DFT results

[r²SCAN] Ta2VMn [No. 123]: Ta 5d PDOS per atom integrated over occupied states = 4.1, occupied Ta 5d band center relative to the Fermi level = -2.30 eV, V 3d PDOS per atom integrated over occupied states = 3.9, occupied V 3d band center relative to the Fermi level = -1.50 eV, Mn 3d PDOS per atom integrated over occupied states = 6.0, occupied Mn 3d band center relative to the Fermi level = -1.76 eV
[r²SCAN] Bi2CdTcO6 [No. 146]: magnitude of the spin contribution to the technetium magnetic moment in the presence of SOC = 1.68 Bohr magnetons